Computed values

Task: estimate the r²SCAN+U result for TlInNpCl6 (P42nm).
Answer: cell volume per atom 36.6 Å3/atom

Task: estimate the r2SCAN result for Ba2NbN3 (C2/c).
Answer: elastic tensor component C46 -0.8 GPa

Q: What does r2SCAN give for PbZrS3 (Pnma, No. 62) (at 300 K)?
A: The heat-carrier mean free path (median) is 10 nm, the median velocity of the phonons responsible for heat conduction is 1.6 km s⁻¹ and the thermal-conductivity-weighted median phonon lifetime is 6.6 ps.

Q: What does DD-RSH-CAM give for rock-salt NaCl (Fm-3m) (+0.8% biaxial strain in the (110) plane)?
A: The calculated VBM–CBM gap is 8.70 eV.
When unstrained NaCl (rock-salt, Fm-3m) is measured, the band gap is 8.5 eV (approximate).

Task: estimate the r2SCAN result for ZrAuZnGa (Pmmm, No. 47).
Answer: ΔHf -0.47 eV/atom

Q: What does r2SCAN give for rhombohedral dysprosium oxide fluoride (remark: without LO-TO splitting)?
A: The top zone-centre optical mode is 490 1/cm.

Task: estimate the PBEsol result for BeCu2I4 (I-42m, No. 121).
Answer: cell volume per atom 28.6 Å3/atom

Task: estimate the rVV10 result for a two-dimensional structure of TeAsCl (P3m1, No. 156) (2 layers) (remark: doubtful).
Answer: CBM depth below vacuum 3.83 eV

Task: estimate the HSE06+SOC result for valence-band holes in thallium tetrafluoroaluminate (C2/c, No. 15) (remark: The holes are so heavy that they may hop rather than move in bands, which the calculation assumes).
Answer: thermoelectric power at 900 K and a carrier density of 1e+18 cm⁻³ 856 μV K⁻¹, thermoelectric power at 900 K and a carrier density of 1e+19 cm⁻³ 658 μV K⁻¹, thermoelectric power at 900 K and a carrier density of 1e+20 cm⁻³ 459 μV K⁻¹ and thermoelectric power at 900 K and a carrier density of 1e+21 cm⁻³ 258 μV K⁻¹

Task: estimate the r2SCAN result for Hf2Ta4Ga3C3 (C2/c, No. 15).
Answer: DOS at the Fermi level 0.26 per eV per atom

Q: What does r2SCAN give for neutral interstitial copper (Cu(i)) in YSc2AlO6 (R3, No. 146) (40-atom cell)?
A: The calculated maximum gap around the Fermi energy is 1.827 eV and the calculated E_LUMO − E_HOMO is 0.664 eV.

Q: What does r²SCAN+rVV10 give for RbDyO2(10-14) (R-3m) deposited on SiO2(110) (I-42d)?
A: The shortest film–substrate distance is 1.60 Å.

Task: estimate the r2SCAN result for SrNi2BiSb (P21/m).
Answer: magnitude of e²qQ/h at the Bi site 451 MHz, highest zero-field quadrupole resonance frequency of the Bi nuclei 75.1 MHz, EFG Vzz (Sb) 2.70 ×10²¹ V/m², electric field gradient asymmetry η at the antimony nucleus 0.93, magnitude of e²qQ/h at the Sb site 35.5 MHz and highest zero-field quadrupole resonance frequency of the Sb nuclei 9.48 MHz

Q: What does r2SCAN give for Cu5As2 (Ibam, No. 72)?
A: The avg. Bader charge (Cu) is 0.20 e and the avg. Bader charge (As) is -0.51 e.

Q: What does HSE06 give for PbSn2ZnS4 (P2/m, No. 10) (remark: doubtful: it includes the strain energy of another functional's geometry)?
A: The ΔHf is -0.37 eV/atom.

Q: What does HSE06 give for HfNbC2 (P-6m2, No. 187)?
A: The lowest optical phonon frequency at Γ (imaginary shown as negative) is 210.7 1/cm.

Q: What does DSH give for C12H12Cl12 (P-1, No. 2)?
A: The calculated smallest direct gap is 8.180 eV.

Task: estimate the HSE06 result for a (010) slab of Sr3NiAu (C2/m, No. 12) (8.2 Å film).
Answer: calculated VBM–CBM gap 0.00 eV

Task: estimate the r2SCAN result for silver metagermanate (P212121, No. 19) (at 300 K).
Answer: heat-carrier mean free path (median) 11 nm, median velocity of the phonons responsible for heat conduction 1.5 km s⁻¹ and thermal-conductivity-weighted median phonon lifetime 6.5 ps

Q: What does r²SCAN+rVV10 give for Ba5AlAt5 (C2/m, No. 12)?
A: The Ba-5d N(EF) per eV per Ba atom is 0.22, the Al-3p N(EF) per eV per Al atom is 0.71 and the At-6p N(EF) per eV per At atom is 0.011.

Task: estimate the r²SCAN+rVV10 result for Cu(111) on HfO2(001) (tetragonal zirconia structure) (remark: this method failed a lab check: a work of adhesion's change between two substrates).
Answer: ideal work of separation (W_sep) 0.850 J/m^2, Wad (capped at 2γ_metal) 0.854 J/m^2 and contact angle θ 123 degrees

Q: What does r2SCAN give for La2AuAl7 (P4mm, No. 99)?
A: The DOS at the Fermi level is 0.24 per eV per atom.

Task: estimate the HSE06 result for NaCeTiO4 (P4/nmm).
Answer: calculated Eg (direct) 1.82 eV

Task: estimate the PBEsol result for Ba2CP2Br2 (C2/m, No. 12).
Answer: static dielectric constant κ 9.6